CaMg2As2 [P-3m1], Pr on the Ca site, in the growth regime where the defect forms most readily; r2SCAN with HSE06 band edges; defect formation energy ΔHD,q (q = +1, EF = EV) -1.16 eV; defect formation energy ΔHD,q (q = 0, EF = EV) 0.44 eV
ZnTe [P6_3mc], interstitial Te, in the growth regime where the defect forms most readily; r2SCAN+rVV10 with HSE06 band edges; defect formation energy ΔHD,q (q = +2, EF = EV) 2.12 eV; defect formation energy ΔHD,q (q = +1, EF = EV) 2.15 eV; defect formation energy ΔHD,q (q = 0, EF = EV) 2.51 eV; defect formation energy ΔHD,q (q = -1, EF = EV) 4.83 eV; defect formation energy ΔHD,q (q = -2, EF = EV) 6.65 eV
RuGa2 [Fddd], C on Ga's site, in the growth that favours it most; r2SCAN with HSE06 band edges (remark: further charges may be stable); defect formation energy ΔHD,q (q = +1, EF = EV) 3.49 eV; defect formation energy ΔHD,q (q = 0, EF = EV) 3.70 eV; defect formation energy ΔHD,q (q = -1, EF = EV) 3.76 eV
Li2W2O7 [P-1], Cl on the O site, 2i, frac. coords. 0.08 0.71 0.87, growth conditions minimizing the defect's E_form; r2SCAN with HSE06 band edges (remark: further charges may be stable); defect formation energy ΔHD,q (q = 0, EF = EV) 1.58 eV
Ca3SnTe4 [P4/mmm], Ca vacancy, at (0, 0, 0) on Wyckoff site 1a, growth optimized to form this defect; r2SCAN+rVV10 with HSE06 band edges; defect formation energy ΔHD,q (q = 0, EF = EV) 0.52 eV; defect formation energy ΔHD,q (q = -1, EF = EV) 0.53 eV; defect formation energy ΔHD,q (q = -2, EF = EV) 0.53 eV
In2TeSe4 [I4/m], Sm on the In site, in the growth regime where the defect forms most readily; r2SCAN+rVV10 with HSE06 band edges (remark: further charges may be stable); defect formation energy ΔHD,q (q = 0, EF = EV) 1.17 eV
Ca2Ge [Pnma], V on Ca's site, site 4c at 0.15 0.25 0.58, in the growth that favours it most; r2SCAN with HSE06 band edges; defect formation energy ΔHD,q (q = +3, EF = EV) 1.55 eV; defect formation energy ΔHD,q (q = +2, EF = EV) 1.28 eV; defect formation energy ΔHD,q (q = +1, EF = EV) 1.11 eV; defect formation energy ΔHD,q (q = 0, EF = EV) 1.27 eV; defect formation energy ΔHD,q (q = -1, EF = EV) 1.86 eV; defect formation energy ΔHD,q (q = -2, EF = EV) 2.73 eV
Y2Te3 [R-3m], O on the Te site, Wyckoff 6c, x = 0, y = 0, z = 0.22, in the chemical potential limit that most favors the defect; r2SCAN+rVV10 with HSE06 band edges; defect formation energy ΔHD,q (q = 0, EF = EV) 0.90 eV